Computed values

## MgIn (P4/mmm)
DFT (r2SCAN) results
percent change in lattice parameter a per 1% change in volume: 0.35
percent c-axis strain at 1% volumetric strain: 0.30

## PdGeS3 (No. 12)
r2SCAN+rVV10 results
percent change in lattice parameter a per 1% change in volume: 0.47
Δb/b (%) per 1% ΔV/V: 0.06
percent c-axis strain at 1% volumetric strain: 0.48

## Ca4SbAsO (No. 107)
DFT (r2SCAN) results
percent change in lattice parameter a per 1% change in volume: 0.29
percent c-axis strain at 1% volumetric strain: 0.42

## Sr3In2P4 (No. 58)
r2SCAN+rVV10 results
percent change in lattice parameter a per 1% change in volume: 0.66
Δb/b (%) per 1% ΔV/V: 0.18
percent c-axis strain at 1% volumetric strain: 0.16

## tetragonal Mn2B
DFT (r2SCAN) results
remark: In frozen waves, with the same functional and other k-points, the mode nearest to the one at 592 cm⁻¹ lies at 619, so that frequency is doubtful
percent change in lattice parameter a per 1% change in volume: 0.31
percent c-axis strain at 1% volumetric strain: 0.39